Computed values

Compound & Symmetry & Functional & Remark & E$_{mix}$ (ref. Sr$_3$TaN$_3$ and Ba$_3$TaN$_3$, both Cmcm) [meV per atom] \\
\hline
Ba5SrTa2N6 & Amm2 & r²SCAN & doubtful: the cell and its end members may not have kept one structure & 14.16 \\